Computed values

YLa₃O (space group Pm3̄m) / hybrid DFT (HSE06) / unit cell volume (5 atoms): 140.3 Å³
Ti₂PdPtCu₂In₂ (space group P4̄m2) / DFT (r2SCAN) / unit cell volume (Z = 1): 126.2 Å³
magnesium sulfide (MgS) (space group P6₃/m) / r2SCAN+rVV10 / unit cell volume: 325.7 Å³ / number of atoms in the cell: 12
Y₃CuGa₂Al₃ (space group P6̄2m) / DFT (LDA) / unit cell volume: 168.5 Å³ / number of formula units Z: 1